At the r2SCAN+rVV10 level, C<sub>12</sub>H<sub>12</sub>Cl<sub>2</sub>N<sub>2</sub>Pt [C2/c] shows a principal component of the electric field gradient at the nitrogen site of -2.95 ×10²¹ V/m², a N-site field-gradient asymmetry parameter of 0.30, a N quadrupolar coupling constant C<sub>Q</sub> (absolute value) of 1.46 MHz, a highest N NQR frequency of 1.20 MHz, a principal component of the electric field gradient at the chlorine site of 20.0 ×10²¹ V/m² and a Cl-site field-gradient asymmetry parameter of 0.14. According to r2SCAN meta-GGA, SrMgZn<sub>3</sub> [I-4m2] has a room-temperature resistivity of 14 micro-ohm cm. According to r2SCAN meta-GGA, Mg<sub>3</sub>Ni<sub>2</sub>In [Fd-3m] has an avg. Bader vol. (Mg) of 7.9 Å3, an avg. Bader vol. (Ni) of 28.4 Å3 and an avg. Bader vol. (In) of 21.6 Å3. At the r2SCAN+rVV10 level, P42/mnm CoF2(100) on Fd-3m MgAl2O4(110) shows a work of separation W<sub>sep</sub> of 1.66 J/m², a shortest nearest-neighbour distance across the interface of 1.88 Å and an interfacial dipole energy of -0.708 eV. According to r2SCAN meta-GGA, TiNbSn<sub>4</sub> [I4/mcm] has a λ at the reflectance dip of 400 nm and a reflectivity at the dip of 47 %. According to HSE06 hybrid DFT, Li<sub>3</sub>PSe<sub>4</sub> [Pmn2<sub>1</sub>] has a theoretical E<sub>g</sub> of 2.9 eV. At the r2SCAN meta-GGA level, Cs<sub>2</sub>MgZn<sub>3</sub>F<sub>12</sub> [R-3m] shows a cesium 5p occupation number per atom of 6.0, an occupied Cs 5p band centre relative to E<sub>F</sub> of -4.99 eV, a zinc 3d occupation number per atom of 9.7, an occupied Zn 3d band centre relative to E<sub>F</sub> of -4.22 eV, a fluorine 2p occupation number per atom of 5.7 and an occupied F 2p band centre relative to E<sub>F</sub> of -2.21 eV. At the r2SCAN+rVV10 level, K<sub>3</sub>Y<sub>2</sub>ScSe<sub>6</sub> [C2/m] shows a ΔE<sub>hull</sub> of 7 meV per atom, an E<sub>coh</sub> of 4.65 eV/atom and a mass density of 4.08 g/cm3.